First-principles data

| crystal | space group | system | functional | remark | result |
|---|---|---|---|---|---|
| Hf3Pd2Al7 | C2/m | neutral Hf monovacancy (16-fold site), 36-atom host supercell, chemical potentials taken from the elemental phases | GGA-PBEsol | doubtful: it relaxed to a cell whose proportions differ from the given one's by over 8% | energy of formation 3.48 eV |
| EuGdCuS3 | Cmcm | - | r²SCAN | - | formation energy -1.91 eV/atom |
| AgGaTeSe | Cc | Se monovacancy | r2SCAN+rVV10 with HSE06 band edges | - | (2+/0) level relative to the valence band maximum 0.24 eV; (2+/0) level's depth below the conduction band minimum 1.05 eV; (0/-) level relative to the valence band maximum 0.44 eV; (0/-) level's depth below the conduction band minimum 0.85 eV; (-/2-) level relative to the valence band maximum 1.10 eV; (-/2-) level's depth below the conduction band minimum 0.19 eV |
| Sr6YAl(BO3)6 | R-3 | Si-for-B substitution, under the most favorable growth conditions for the defect | r2SCAN with HSE06 band edges | - | E_form at the VBM (q = +1) -2.61 eV; E_form at the VBM (q = 0) 2.57 eV; E_form at the VBM (q = -1) 6.92 eV |
| Rb2NaFeO3 | Cmme | - | r2SCAN+U | - | average Bader volume of Rb 24.4 Å3; average Bader volume of Na 9.3 Å3; average Bader volume of Fe 9.7 Å3; average Bader volume of O 17.9 Å3 |
| Ca(BH4)2 | P42/m | - | r²SCAN | - | average on-site force constant of Ca 75 N/m; average on-site force constant of B 510 N/m; average on-site force constant of H 144 N/m |
| Sr2IrGa2 | C2/m | - | r²SCAN | - | calculated E_gap with SO coupling 0.00 eV |
| CoGaIO6 | P-31c | - | r²SCAN | - | net magnetic moment μ 0.00 μB per atom |